crystal, space group, case, theory, mean interatomic distance between scandium and its 4 nearest neighbouring atoms [Å]
ScGaAlBP4, No. 1, 2:2 superlattice, GGA-PBE, 2.549